DFT results

* trigonal lanthanum oxide (0001) on a bcc niobium(111) substrate: r2SCAN+rVV10 (remark: this method missed its lab check) film material's bulk k-value (static, out-of-plane) 24.9, optical dielectric constant of the film's bulk crystal along the film normal 4.42